First-principles data

## Cu4Sr2GeP3 (space group P-4m2, tetragonal)
DFT-r2SCAN results
ε″ (interband, 0.5 eV): 75
ε″ (interband, 0.75 eV): 33
ε″ (interband, 1 eV): 25
ε″ (interband, 1.25 eV): 16
ε″ (interband, 1.5 eV): 8.6
ε″ (interband, 2 eV): 5.9

## VO2F (space group P63/m)
DFT-r2SCAN results
net magnetization: 0.00 μ_B/atom

## BaMnF6 (space group Fm-3m)
r2SCAN+U results
cell volume per atom: 21.1 A^3/atom

## PbAcO2Cl (space group I4mm)
r2SCAN+rVV10 results
average Bader volume per Pb atom: 25.1 Å^3
average Bader volume per Ac atom: 22.7 Å^3
average Bader volume per O atom: 14.3 Å^3
average Bader volume per Cl atom: 30.9 Å^3

## GaSe (0001) [P63/mmc]/hexagonal In2Se3 (10-10) interface
r2SCAN+rVV10 results
interfacial work of separation: 0.19 J/m^2
shortest film–substrate distance: 3.55 Å
potential step due to the interface dipole: -0.17 eV

## CoLa3Ca (space group Pm-3m, cubic)
DFT-r2SCAN results
absorption cross section per particle volume (C_abs/V) for a small sphere immersed in water, 400 to 700 nm: 20 μm²/μm³
absorption cross section per particle volume (C_abs/V) for a small sphere immersed in water, 700 to 1350 nm: 6.8 μm²/μm³

## PtFe2 (space group Pnma, orthorhombic), neutral B interstitial defect (B_i), 24-atom supercell
HISS results
N(E) within ~0.4 eV of EF: 0.249 states/eV per atom
spin polarization ratio near the Fermi energy: -15.74 %
total spin magnetic moment of the cell: 53.32 μ_B
largest local magnetic moment (spin contribution): 3.382 μ_B

## Al3Zr3C5(10-10) (space group P63/mmc, hexagonal), outermost layer 2 C (out of Zr2Al2C3), subsurface Zr2Al2C (out of Zr2Al2C3) and Zr2Al2C4
DFT-r2SCAN results
surface energy γ: 2.94 J/m^2

## CsLiMnI4 (space group P21/m)
r2SCAN+U+rVV10 results
size of the spin moment per manganese atom with spin-orbit interaction included: 4.49 μ_B

## In3PdRh2La3 (space group P-62m, hexagonal)
DFT-r2SCAN results
ε″ (interband, 0.5 eV): 90
ε″ (interband, 0.75 eV): 44
ε″ (interband, 1 eV): 27
ε″ (interband, 1.25 eV): 19
ε″ (interband, 1.5 eV): 24
ε″ (interband, 2 eV): 19

## NiCo5S8 (space group F-43m), at 300 K
DFT-r2SCAN results
remark: metallic, and in good metals electrons carry most of the heat; the lattice part leaves out scattering by electrons, so may be too high
κL: 19 W m-1 K-1
κ_lat without phonon-isotope scattering: 19 W m-1 K-1
lattice thermal conductivity including grain-boundary scattering (100 nm grains): 9.8 W m-1 K-1
phonon thermal diffusivity: 7.9 mm²/s
ρc_v: 2.44 MJ/(m³ K)
anharmonic phonon linewidth as a percentage of phonon frequency (weighted by heat capacity): 0.54

## GaPt4Mg3 (space group I4/mmm, tetragonal)
DFT-r2SCAN results
unscreened free-carrier plasma energy ħω_p: 6.58 eV
unscreened plasma energy (minimum over polarisation directions): 5.97 eV
lowest volume plasmon energy Ep: 17.72 eV
plasmonic quality factor −ε1/ε2 at 633 nm: 0.34
absorptance averaged over the solar spectrum in the opaque limit: 35 %
visible transmittance T_vis at a film thickness of 10 nm: 29 %

## SnV3 (space group Pm-3n, cubic), neutral Sn vacancy (Vac_Sn), Sn-rich limit
DFT-r2SCAN results
remark: ends as V on Sn's site beside a vacancy of V
formation energy E_f: 3.56 eV

## Sc2AuN (space group Cmcm)
DFT-r2SCAN results
reflectance trough wavelength: 620 nm
dip reflectivity R_dip: 37 %

## Hf4Al2Si3Ge (space group Cm)
PET-OMAD-S (machine-learned potential) results
cell volume per atom: 16.7 A^3/atom

## SnAlAu (space group Pmmn, orthorhombic), 2:2 superlattice
SevenNet-l3i5 (machine-learned potential) results
formation energy from the elements: -0.24 eV atom⁻¹